Calculated properties

As$_{3}$Cu$_{4}$GeSr$_{2}$ in No. 115 by r2SCAN => hull distance 14 meV/atom, E$_{coh}$ 3.74 eV/atom, total DOS at the Fermi energy 0.32 per eV per atom, bare Sommerfeld coefficient 7.4 mJ/(mol K²), volumetric mass density 6.53 g/cm³